First-principles data

At the r²SCAN level, Gd3C2F (P-3m1) shows a unit cell volume of 103.6 Å³ and a number of formula units Z of 1.

According to r²SCAN, Sc3IrSi3 (Pnma) has a unit cell volume (Z = 4) of 476.8 Å³.

According to r²SCAN, CaIrAl6 (P4/mmm) has a unit cell volume (Z = 1) of 153.8 Å³ and a volume per atom of 19.23 Å³.

At the HSE06 level, BaSrSn4O6 (Amm2) shows a conventional cell volume (24 atoms) of 476.3 Å³ and a volume per atom of 19.85 Å³.

At the GGA-PBE level, GeSnSi2O8 (P3) shows a unit cell volume of 223.9 Å³ and a number of atoms in the cell of 12.

At the PET-MAD-S 1.6 (machine-learned potential) level, Ag2CuAl (P4mm) (remark: doubtful: it relaxed to a cell whose proportions differ from the given one's by over 8%) shows a volume of the unit cell of 60.55 Å³, a number of formula units Z of 1 and a volume per atom of 15.14 Å³.

At the r²SCAN level, Rh5Si3 (Pbam) shows a volume of the unit cell (Z = 2) of 211.4 Å³.

At the r²SCAN level, Sr2Cr3NiAs4 (C2/m) shows a unit cell volume (Z = 4) of 808.0 Å³.